Calculated properties

At the r2SCAN meta-GGA level, orthorhombic Mn₃Rh₃Ir₂ [Cmmm] shows a cell volume (16 atoms) of 218.9 Å³.
At the CHGNet 0.3.0+D3(BJ) (machine-learned potential) level, monoclinic Li₅HfP₃ [C2/c] shows a cell volume (36 atoms) of 596.5 Å³.
According to r2SCAN meta-GGA, tetragonal TiZn₂Ga [P4/mmm] has a cell volume of 58.60 Å³ and a number of atoms in the cell of 4.
According to optPBE-vdW, orthorhombic TiPSe [Immm] has a cell volume (12 atoms) of 204.6 Å³.
According to PET-OMAD-S (machine-learned potential), NaInS2 [R-3m] has a cell volume (hexagonal axes, 12 atoms) of 249.3 Å³.
At the DFT (PBEsol) level, tetragonal TlLiI₂ [P4/mmm] shows a cell volume of 126.3 Å³, a number of atoms in the cell of 4 and a volume per atom of 31.57 Å³.
At the r2SCAN meta-GGA level, orthorhombic Ti₂CoNiGe₂ [Pmc2₁] shows a cell volume of 163.6 Å³ and a number of atoms in the cell of 12.
According to PET-MAD-S 1.6 (machine-learned potential), GaP (gallium phosphide) has a cell volume of 161.8 Å³, a number of formula units Z of 4 and a volume per atom of 20.22 Å³.